DFT results

| Compound | Symmetry | System | Theory | Remark | Result |
|---|---|---|---|---|---|
| SrV3O8 | C2/m, No. 12 | (100) facet, 12.9 Å thick | SOGGA | doubtful: it includes the strain energy of another functional's geometry | surface energy γ 1.08 J/m2 |
| Ba3Ge6O12N2 | P-3, No. 147 | - | r2SCAN | - | heat capacity per unit mass at constant volume and 298 K 0.400 J/g·K |
| LaNb2Al4 | I4/mmm | (100) surface, 10.5 Å film | r2SCAN+SOC | - | density of states N(E) averaged over approximately E_F ± 0.2 eV 0.664 states/eV per atom |
| BaHfTe2 | Cmcm | - | r2SCAN | the magnetic order is undecided | net spin moment 0.05 μB per atom |
| Cu2HgSnSe2S2 | C2, No. 5 | platinum interstitial | r2SCAN, against HSE06's band edges | - | donor ionization energy 0.32 eV; depth ΔE of the deepest defect level from the closer of E_c and E_v 0.19 eV |
| ordered Cd0.25Hg0.75S0.25Te0.75 | Pmm2, No. 25 | silver-for-cadmium substitution, 1 out of 4 | LDA | - | calculated energy gap between occupied and unoccupied states 0.000 eV |
| Sc6As2PSb3 | C2/m, No. 12 | - | PBEsol | - | compression modulus 84 GPa |
| NiSn | P6_3/mmc, No. 194 | ε_[0001] = +1.5%, uniaxial | WC | - | lowest zone-centre optic mode frequency (negative when imaginary) 142.8 cm^-1 |
| Ti5VZn2 | I4/mmm, No. 139 | - | r2SCAN | - | mean Bader basin volume V_Bader of Ti 14.2 Å^3; mean Bader basin volume V_Bader of V 20.7 Å^3; mean Bader basin volume V_Bader of Zn 18.6 Å^3 |
| K3CeCu2Cl9 | C2/m, No. 12 | - | r2SCAN+rVV10 | - | cell volume per atom 26.0 Å^3/atom |
| Hf3Ti2Al3 | P63/mcm | (20-21) surface | r2SCAN | - | WF 3.80 eV |
| Pt3AuSb8 | R-3, No. 148 | - | r2SCAN | metallic, and in good metals electrons carry most of the heat | bulk-to-shear modulus ratio 1.91; v_l 4.17 km/s; sound velocity v_T (shear mode) 2.31 km/s; v_m 2.58 km/s; Debye temperature θ_D 268 K; κ_min 0.60 W m-1 K-1 |